Calculated properties

## O13Sc2Zr5 (R3, #146)
DFT-r2SCAN results
electrons per atom (filled shells, Sc 3d): 1.1
band centre from the valence band top (filled shells, Sc 3d): -2.56 eV
electrons per atom (filled shells, Zr 4d): 1.7
band centre from the valence band top (filled shells, Zr 4d): -3.31 eV
electrons per atom (filled shells, O 2p): 4.9
band centre from the valence band top (filled shells, O 2p): -2.20 eV

## Sr2MgSbAs (Cmc21)
r2SCAN+rVV10 results
rms displacement along one axis at 298 K (Sr): 0.108 Å
rms displacement along one axis at 298 K (Mg): 0.106 Å
rms displacement along one axis at 298 K (Sb): 0.095 Å
rms displacement along one axis at 298 K (As): 0.102 Å

## Ag2CuRu (P4mm, #99)
DFT-PBEsol results
volume: 14 Å³ per atom

## Ba4O12ScU3 (C2/m, #12)
r2SCAN+U shifted to the HSE06 gap results
onset of direct absorption at 10 per μm: 5.22 eV

## Cu4TiTe4 (I-42m)
r2SCAN + spin-orbit coupling results
remark: The undoped crystal's own electrons and holes change the coefficient by 10 μV/K or more up to 10¹⁹ per cm³ at 900 K, and the second set's often at heavier doping and lower temperature too. Those values hang on the gap, and on giving electrons and holes the same relaxation time. r2SCAN usually makes a gap too narrow. HSE06 gives these bands a gap of 1.47 eV
undoped carriers of each sign (600 K): 1.8e+16 per cm³
undoped carriers of each sign (900 K): 1.1e+18 per cm³

## AgCoCr4Se8 (F-43m)
DFT-r2SCAN results
magnetisation: 0.35 T
spin polarisation at Fermi level: 52 %

## S3SeSnZn2 (Cm, #8)
PBEsol+U results
hole mass (harmonic mean over directions): 0.436 m_e

## Co4FeNi5 (P4/mmm, #123), cell parameters taken from Mn5FeCo4
DFT-PBEsol results
density of states within about 0.2 eV of the Fermi level: 1.773 states/eV per atom
spin polarisation near the Fermi level: -78.51 %
elastic constant C11: 111.9 GPa
elastic constant C12: 224.0 GPa
elastic constant C13: 226.5 GPa
elastic constant C33: 107.6 GPa

## GeScSe3 (Cmc21, #36), biaxial ε_∥ = +0.5%, (010) plane
r2SCAN+rVV10 results
lowest optical phonon at the zone centre (negative if imaginary): 20.12 cm⁻¹

## Ga2AsSb(110) contacted by Zr
r2SCAN with HSE06 band edges results
remark: this method failed a lab check: a barrier's change between two contacts on one III–V crystal; this method failed a lab check: a barrier's change between two nitrides or other such compounds on Si or Ge
hole barrier: 0.34 eV

## F6INa (R-3, #148)
DFT-r2SCAN results
energy above hull: 31 meV/atom
cohesive energy: 2.92 eV/atom
density: 3.44 g/cm³
formation energy with spin-orbit coupling: -1.958 eV/atom

## IrPtAl2 (P-3m1), 3 + 3 superlattice
DFT-r2SCAN results
density of states within about 0.4 eV of the Fermi level: 0.288 states/eV per atom

## Cl6CsRb5 (C2/m, #12)
r2SCAN+rVV10 results
electrons per atom (filled shells, Cs 5p): 6.0
band centre from the valence band top (filled shells, Cs 5p): -5.70 eV
electrons per atom (filled shells, Rb 4p): 6.0
band centre from the valence band top (filled shells, Rb 4p): -8.20 eV
electrons per atom (filled shells, Cl 3p): 5.8
band centre from the valence band top (filled shells, Cl 3p): -0.32 eV

## rutile titanium dioxide (P42/mnm, #136), F substitutional on O (F_{O})
DFT-HSE06 results
remark: further charges may be stable
zero phonon line (hole capture at charge 0): 3.13 eV
relaxation energy (hole capture at charge 0): 0.97 eV
mean phonon energy (hole capture at charge 0): 80 meV
lower bound on the Huang Rhys factor (hole capture at charge 0): 12.2
classical barrier to nonradiative capture (hole capture at charge 0): 1.20 eV
emission peak if radiative (hole capture at charge 0): 2.16 eV

## Cd12Mo (Im-3, #204)
MACE-MPA-0 (machine-learned potential) results
volume: 22 Å³ per atom

## Ca2Ga3MgRh4 (P-4m2, #115)
DFT-r2SCAN results
width of hyperbolic range: 0.00 eV
mean interband ε2 from 800 to 2500 nm: 44